Calculated properties

1. CrNpF$_{6}$ (R$\bar{3}$): r²SCAN+U shifted to the HSE06 gap theoretical energy difference ΔE (absorption onset minus band gap) 0.01 eV, threshold energy for direct absorption of 10 per micrometer 2.60 eV, α$_{dir}$(589 nm) 0.00 per μm, ideal solar conversion efficiency of a 0.5 micron thick PV cell without phonon-assisted absorption 11.1 %
2. Li$_{2}$SrHfF$_{8}$ (I$\bar{4}$): r2SCAN meta-GGA theoretical smallest direct band-gap energy E$_{g}$,dir 7.86 eV, theoretical band gap with SOC 7.78 eV
3. a-Mg$_{0.36}$Al$_{0.33}$Si$_{0.31}$O$_{x}$: r²SCAN+rVV10 (remark: a learned potential made the glass) dens. 2.894 g/cm3, modulus of elasticity 112.434 GPa, average cation coordination 4.428, mean bond distance 1.843 Å, energy of formation -3.067 eV/atom
4. ordered BiIn$_{0.5}$Ga$_{0.5}$O$_{3}$ (P2$_{1}$/c): r²SCAN shifted to the HSE06 gap + SOC RI (long-wavelength limit) 2.44, high-frequency dielectric constant 5.96, n at 589 nm 2.57, birefringence in the long-wavelength limit 0.051, birefringence at 589 nm 0.061, constringence 14
5. Mo2Fe3Ge (R-3m): r2SCAN meta-GGA unscreened plasma frequency 3.85 eV, v$_{F}$,rms 3.83 ×10⁵ m/s, ρλ 13.5 ×10⁻¹⁶ Ω m², lowest plasma frequency ω$_{p}$ 3.43 eV, maximum plasma frequency 4.04 eV, product of resistivity and electron mean free path along the most favourable axis 12.3 ×10⁻¹⁶ Ω m²
6. stannite-type copper zinc silicon sulfide: HSE06 hybrid DFT (remark: doubtful: the cell isn't fully relaxed) E$_{form}$ -0.68 eV/atom
7. Hf$_{6}$C$_{4}$As (Cmcm), neutral C vacancy (VC), 8f (0, 0.36, 0.04), under carbon-rich growth conditions: r2SCAN meta-GGA unrelaxed formation energy E$_{f}$ 3.02 eV
8. aluminum antimonide (AlSb) (P4$_{2}$/mnm), conduction electrons: r²SCAN + SOC (remark: The undoped crystal's own electrons and holes change the coefficient by 10 μV/K or more up to 10¹⁸ per cm³ at 900 K, and the second set's often at heavier doping and lower temperature too. Those values hang on the gap, and on giving electrons and holes the same relaxation time. r2SCAN usually makes a gap too narrow. HSE06 gives these bands a gap of 1.12 eV) highest power factor normalised by the relaxation time at 300 K 13 ×10¹⁰ W/(m K² s), highest power factor normalised by the relaxation time at 600 K 45 ×10¹⁰ W/(m K² s), highest power factor normalised by the relaxation time at 900 K 86 ×10¹⁰ W/(m K² s)
9. BiCoPaO$_{5}$ (C2/c): r²SCAN+U mean Bi Bader volume 20.3 Å³, mean Co Bader volume 12.0 Å³, mean Pa Bader volume 15.9 Å³, mean O Bader volume 15.0 Å³
10. ThSi2-type barium digermanide (I4$_{1}$/amd), spin-orbit: if heavy: r²SCAN with the coupling to phonons Sommerfeld coefficient γ (r2SCAN, SOC-corrected where applicable) 5.12 mJ/(mol K²)
11. 1L ZrSe$_{3}$ on a TiTe$_{2}$ electrode: r²SCAN+rVV10 ideal work of separation (unrelaxed) 0.273 J/m², interlayer distance 3.59 Å, contact work function 5.02 eV, change in vacuum level upon adsorption of the 2D material -0.0360 eV
12. CuCrHfS$_{4}$ (Cm): r2SCAN meta-GGA second-order elastic constant C$_{11}$ 111 GPa, second-order elastic constant C$_{12}$ 34.5 GPa, second-order elastic constant C$_{13}$ 36.1 GPa, second-order elastic constant C$_{22}$ 150 GPa, second-order elastic constant C$_{23}$ 35.6 GPa, second-order elastic constant C$_{33}$ 127 GPa
13. (10$\bar{1}$1) D019 WIr$_{3}$ surface, top layer 2 Ir, then WIr: r2SCAN meta-GGA surface energy per unit area 3.45 J/m²
14. BeCN$_{2}$ (I$\bar{4}$m2), ε = +2% along [001], all other strain components zero: DFT-LDA energy relative to the unstrained structure 5.089 meV per atom, longitudinal stress in uniaxial tension (+) or compression (−) 9.719 GPa
15. (110) columbite-type magnesium niobate surface, top layer O, then O and MgNb: r2SCAN meta-GGA energy of occupied surface states above the valence band maximum 0.29 eV, directionally averaged tensile surface stress -0.8 N/m
16. Y$_{6}$IrO$_{12}$ (R$\bar{3}$): HSE06 hybrid DFT magnetic moment per atom 0.16 Bohr magnetons per atom
17. (0001) Sc$_{6}$FeAs$_{2}$ surface (P$\bar{6}$2m), nonmagnetic calculation: DFT (PBEsol) surface energy per unit area 1.44 J/m²
18. aluminum tetraoxycarbide (Al$_{4}$CO$_{4}$) (Cmc2$_{1}$), holes in the valence band: r²SCAN + SOC (remark: The holes are so heavy that they may hop rather than move in bands, which the calculation assumes) S (900 K, doping 1e+18 cm⁻³) 885 uV/K, S (900 K, doping 1e+19 cm⁻³) 686 uV/K, S (900 K, doping 1e+20 cm⁻³) 488 uV/K, S (900 K, doping 1e+21 cm⁻³) 289 uV/K
19. 4H-silicon carbide, P–F complex ($\mathrm{P_{C}}$–$\mathrm{F_{i}}$): HSE06 hybrid DFT (remark: P_C–F_i(+2) is lower with its parts further apart; shallow levels aren't counted) q$_{max}$ (most positive stable charge) 2 e
20. SrIr$_{2}$Zn (R$\bar{3}$m): vdW-DF-cx lowest ω$_{opt}$(Γ) (< 0 if imaginary) 61.60 cm^-1
21. LaAl$_{3}$O$_{6}$ (C2/c): r2SCAN meta-GGA high-frequency dielectric constant 3.10, ionic part of the relative permittivity 7.60, refraction index 1.76, double refraction 0.069, sub-gap reflectivity R 0.076, electronic polarizability volume 12.8 Å³ per formula unit
22. NaLi$_{2}$LaCl$_{6}$ (R3): r²SCAN shifted to the HSE06 gap refractive index for 589 nm light polarised normal to the c axis 1.69, refractive index n$_{c}$ at 589 nm 1.68
23. SrAl$_{2}$B$_{2}$O$_{7}$ (R32): DFT (PBEsol) E$_{form}$ -2.87 eV/atom
24. K$_{2}$MgCrF$_{6}$ (I4/mmm): r²SCAN + SOC orbital moment of Cr for c-axis magnetisation -0.034 Bohr magnetons